Simulation summary

At the r2SCAN+rVV10 and r2SCAN level, PtSeS (C2/m) shows a Fröhlich polaron coupling constant for holes of 0.118, a stabilisation energy of the hole polaron of 3.7 meV and an average ħω_LO of 31 meV.
At the r2SCAN level, monazite LaPO$_4$ shows a Fröhlich polaron coupling constant for holes of 6.01 and an average ħω_LO of 56 meV.
According to r2SCAN, BaCu2S2 (Pnma) has a Fröhlich polaron coupling constant for holes of 1.36, a stabilisation energy of the hole polaron of 37 meV, a polaronic hole mass of 0.94 mₑ and an average ħω_LO of 26 meV.
According to r2SCAN+rVV10 and r2SCAN, BiSb3Te6 (R-3m) has a Fröhlich polaron coupling constant for holes of 0.211, a stabilisation energy of the hole polaron of 3.2 meV, a polaronic hole mass of 0.11 mₑ and an average ħω_LO of 15 meV.
According to r2SCAN, AlTa$_3$P$_6$O$_{24}$ (R3) has a Fröhlich polaron coupling constant for holes of 7.93 and an average ħω_LO of 86 meV.
At the r2SCAN level, KLaFeC$_6$N$_6$ (P$\bar{3}$1c) shows a Fröhlich polaron coupling constant for holes of 9.21 and an average ħω_LO of 35 meV.